Simulation summary

With r2SCAN meta-GGA, we obtain for L21 MnCo₂Ge an optical reflectivity at a wavelength of 589 nm of 41.30 %, a refractive index at a wavelength of 589 nm of 4.091, a refractive index at a wavelength of 193 nm of 1.840 and an imaginary refractive index (193 nm) of 1.784.
Calculations on TiVCr₂N₄ [Pmmm, No. 47] (at 6 GPa) with r2SCAN meta-GGA yield an optical reflectivity at a wavelength of 589 nm of 40.29 %, a refractive index at a wavelength of 589 nm of 2.084, an imaginary refractive index (589 nm) of 2.109, a refractive index at a wavelength of 193 nm of 2.217 and an imaginary refractive index (193 nm) of 1.755.
Calculations on Zn₂AuGaSe₄ [Amm2, No. 38] with r2SCAN meta-GGA yield an optical reflectivity at a wavelength of 589 nm of 23.75 %, a refractive index at a wavelength of 589 nm of 2.774, an imaginary refractive index (589 nm) of 0.555, a refractive index at a wavelength of 193 nm of 2.238 and an imaginary refractive index (193 nm) of 2.030.
With r2SCAN+D3(BJ), we obtain for ordered HgSe₀.₇₅S₀.₂₅ [P1̄, No. 2] (remark: doubtful: the cells may differ in a second way, such as a distortion that only some of them made, so their differences needn't come from the stated change) an optical reflectivity at a wavelength of 589 nm of 30.16 %.
With r2SCAN meta-GGA, we obtain for Pd₈Al [I4/mmm, No. 139] an optical reflectivity at a wavelength of 589 nm of 67.56 %, a refractive index at a wavelength of 589 nm of 2.190, an imaginary refractive index (589 nm) of 4.103, a refractive index at a wavelength of 193 nm of 1.022 and an imaginary refractive index (193 nm) of 1.605.
Calculations on TaW₂B₄ [Immm, No. 71] (+3.38% shear strain between [100] and [010]) with EV93 (remark: doubtful: the differences between the cells may be largely numerical noise or rounding) yield an optical reflectivity at a wavelength of 589 nm of 67.95 %, a refractive index at a wavelength of 589 nm of 2.756, an imaginary refractive index (589 nm) of 4.505, a refractive index at a wavelength of 193 nm of 2.207 and an imaginary refractive index (193 nm) of 2.249.
Calculations on Ga₄N₂AsSb [P4̄m2, No. 115] with r2SCAN meta-GGA (remark: doubtful) yield an optical reflectivity at a wavelength of 589 nm of 17.96 % and a refractive index at a wavelength of 589 nm of 2.365.
Calculations on Hf₂ZrPt₃Al₃ [Amm2, No. 38] with rMGGAC (remark: doubtful: the cells may differ in a second way, such as a distortion that only some of them made, so their differences needn't come from the stated change) yield an optical reflectivity at a wavelength of 589 nm of 52.87 %, a refractive index at a wavelength of 589 nm of 3.361, an imaginary refractive index (589 nm) of 3.083, a refractive index at a wavelength of 193 nm of 1.853 and an imaginary refractive index (193 nm) of 2.054.
With DFT (PBEsol), we obtain for WC-type ruthenium monoboride (at 6 GPa) an optical reflectivity at a wavelength of 589 nm of 44.54 %, a refractive index at a wavelength of 589 nm of 3.620, an imaginary refractive index (589 nm) of 2.183, a refractive index at a wavelength of 193 nm of 2.354 and an imaginary refractive index (193 nm) of 2.037.
Calculations on Ir₃Al [I4/mcm, No. 140] (at 10 GPa) with DFT (PBEsol) yield an optical reflectivity at a wavelength of 589 nm of 57.36 %, a refractive index at a wavelength of 589 nm of 3.831, an imaginary refractive index (589 nm) of 3.550, a refractive index at a wavelength of 193 nm of 1.694 and an imaginary refractive index (193 nm) of 1.920.
With DFT (PBEsol), we obtain for SrPdNiBiSb [P4/nmm, No. 129] an optical reflectivity at a wavelength of 589 nm of 41.65 %, a refractive index at a wavelength of 589 nm of 1.714, an imaginary refractive index (589 nm) of 2.094, a refractive index at a wavelength of 193 nm of 1.386 and an imaginary refractive index (193 nm) of 2.034.
Calculations on NbV₇C₈ [P3m1, No. 156] with DFT (PBEsol) yield an optical reflectivity at a wavelength of 589 nm of 40.88 %, a refractive index at a wavelength of 589 nm of 3.055, an imaginary refractive index (589 nm) of 2.056, a refractive index at a wavelength of 193 nm of 2.118 and an imaginary refractive index (193 nm) of 2.799.